Calculated properties

* As2 P2 Tl1 Y3 Zn1 (space group Cmm2, orthorhombic): DFT-PBE unit cell volume (18 atoms) 564.6 Å³